r2SCAN+rVV10 run on lithium tantalate (112̄0)–molybdenum(110) interface (remark: this method failed a lab check: a work of adhesion's change between two substrates) finished: contact angle (CA) = 110 deg